Computed values

crystal & symmetry & theory & remark & heat of formation [eV per atom] & observed \\
\hline
GaNiO$_{3}$ & Imma, no. 74 & r²SCAN+U & - & -1.49 & - \\
N$_{2}$TiY & R$\bar{3}$m, no. 166 & r2SCAN & - & -1.83 & - \\
Y4Te3S4 & C2/m & LDA & - & -1.87 & - \\
Au$_{3}$V & P4/nmm, no. 129 & HSE06 & - & 0.02 & - \\
D03 Fe$_{3}$Si & - & r²SCAN+rVV10 & - & -0.23 & formation enthalpy -93.8 kJ/mol (298 K) \\
Cu$_{2}$S$_{3}$SiTeZn & Cm, no. 8 & TM & doubtful: it includes the strain energy of another functional's geometry & -0.38 & - \\
HfInSeS & R3m & HSE06 & doubtful: it includes the strain energy of another functional's geometry & -1.14 & - \\
Mg$_{7}$Sb & P$\bar{6}$m2, no. 187 & MACE-MPA-0 (machine-learned potential) & - & -0.06 & - \\
NiWSiO6 & P2 & r²SCAN+U & - & -2.30 & - \\
In3Ga2Sb5 & Cm & BEEF-vdW & - & -0.12 & - \\
CCaO$_{3}$-IIIb & - & HSE06 & doubtful: it includes the strain energy of another functional's geometry & -2.35 & CCaO3 (R-3c): formation enthalpy -1208 kJ/mol (298 K) \\
Hg$_{3}$MnS$_{4}$ & Pmn2$_{1}$, no. 31 & r²SCAN+rVV10 & - & -0.42 & - \\
Br$_{6}$CrIr & C2, no. 5 & r²SCAN+U+rVV10 & - & -0.69 & - \\
AgO$_{8}$RbRu$_{2}$ & C2/m, no. 12 & r2SCAN & - & -0.92 & - \\
Ca$_{2}$Li$_{3}$PaS$_{6}$ & C2/m, no. 12 & r2SCAN & - & -1.95 & - \\
BiLaY & Cmcm, no. 63 & r²SCAN+rVV10 & - & -0.78 & - \\
Hg$_{8}$In$_{3}$K$_{3}$ & Immm, no. 71 & r²SCAN+rVV10 & - & -0.22 & - \\
InNbO4 & P2/c & r2SCAN & - & -2.52 & - \\
ordered In$_{0.25}$Ga$_{0.75}$Te & R3m, no. 160 & rev-vdW-DF2 & - & -0.30 & - \\
TlI-type SSn & - & HSE06+D3 & - & -0.52 & SSn (Pnma): formation enthalpy -100 kJ/mol (298 K) \\
Mg$_{2}$O$_{5}$Te & C2/c, no. 15 & MACE-MPA-0 (machine-learned potential) & - & -2.10 & - \\
AgBa$_{2}$ & R$\bar{3}$m, no. 166 & r²SCAN+rVV10 & - & -0.09 & - \\
PtNi2Sn4 & R-3m & PBEsol & - & -0.38 & - \\
Hf2PdAg3 & P4mm & PBEsol & - & -0.29 & - \\
Ga$_{5}$Sb$_{3}$Te$_{3}$ & Pmm2, no. 25 & PET-OMat-S (machine-learned potential) & - & -0.22 & - \\
BiCaMg & I4/mmm, no. 139 & r²SCAN+rVV10 & - & -0.73 & - \\
AuNb$_{3}$Zn & I4mm, no. 107 & r2SCAN & - & -0.13 & - \\
BaO$_{3}$Sc & Pm$\bar{3}$m, no. 221 & r2SCAN & - & -3.05 & - \\
BiS$_{2}$Zr & R$\bar{3}$m, no. 166 & r2SCAN & - & -1.22 & - \\
TlNiInI6 & P-1 & r²SCAN+U & - & -0.55 & - \\
N$_{2}$O$_{7}$Si & P$\bar{1}$, no. 2 & r²SCAN+rVV10 & - & -1.04 & - \\
MgMn$_{6}$O$_{24}$P$_{6}$ & P1, no. 1 & r²SCAN+U & - & -2.34 & - \\